Calculated properties

* WRh (space group P4/mmm): DFT (LDA) unit cell volume (Z = 1) 28.39 Å³
* cubic Li<sub>2</sub>WO<sub>4</sub> (space group No. 227): DFT-PBEsol volume of the conventional unit cell (Z = 8) 600.6 Å³, volume per atom 10.72 Å³